{"compound": "Mg2TiO4", "space_group": "P4_122, no. 91", "system": "oxygen self-interstitial, at the allowed chemical potentials that minimize its formation energy", "method": "r2SCAN with HSE06 band edges", "remark": "further charges may be stable", "formation energy with Fermi level at valence band top (charge +1) [eV]": 1.40, "formation energy with Fermi level at valence band top (charge 0) [eV]": 2.76, "formation energy with Fermi level at valence band top (charge -1) [eV]": 6.41, "formation energy with Fermi level at valence band top (charge -2) [eV]": 9.91}
{"compound": "CdBe2F6", "space_group": "C2/c, no. 15", "method": "r²SCAN", "volume [Å³ per atom]": 12.6}
{"compound": "La2Be2O5", "space_group": "C2/c, no. 15", "method": "HSE06", "calculated band gap [eV]": 5.69}
{"compound": "Cs2NaP3O9", "space_group": "P213", "system": "temperature: 300", "method": "r²SCAN", "lattice thermal conductivity along c at 300 K by the Boltzmann equation in r2SCAN [W/(m K)]": 0.39}